Na3Fe2Se4 (Pnma); r²SCAN; ⟨q_Bader⟩(Na): 0.86 e; ⟨q_Bader⟩(Fe): 0.95 e; ⟨q_Bader⟩(Se): -1.12 e
WMo₄Si₃ (tungsten molybdenum silicide) (I4/mcm, No. 140); r²SCAN; ⟨q_Bader⟩(W): 0.14 e; ⟨q_Bader⟩(Mo): 0.36 e; ⟨q_Bader⟩(Si): -0.53 e
CoCuS₄Si (Imma, No. 74); r²SCAN; ⟨q_Bader⟩(Cu): 0.57 e; ⟨q_Bader⟩(Co): 0.81 e; ⟨q_Bader⟩(Si): 2.48 e; ⟨q_Bader⟩(S): -0.96 e
La₆PdAu₂C (lanthanum palladium gold carbide) (P2₁/c, No. 14); r²SCAN; ⟨q_Bader⟩(La): 1.27 e; ⟨q_Bader⟩(Pd): -1.56 e; ⟨q_Bader⟩(Au): -2.00 e; ⟨q_Bader⟩(C): -2.05 e
vanadium(V) oxide (V₂O₅) (C2/m, No. 12); r2SCAN+rVV10; ⟨q_Bader⟩(V): 2.32 e; ⟨q_Bader⟩(O): -0.93 e
AgF₆Ge (P-1, No. 2); r²SCAN; ⟨q_Bader⟩(Ag): 1.37 e; ⟨q_Bader⟩(Ge): 2.80 e; ⟨q_Bader⟩(F): -0.70 e
V-Pd-Pt compound VPd₄Pt₃ (Immm, No. 71); r²SCAN; ⟨q_Bader⟩(V): 1.42 e; ⟨q_Bader⟩(Pd): -0.04 e; ⟨q_Bader⟩(Pt): -0.42 e
Sc-Hf compound Sc₇Hf (Fm-3m, No. 225); r²SCAN; ⟨q_Bader⟩(Hf): -3.45 e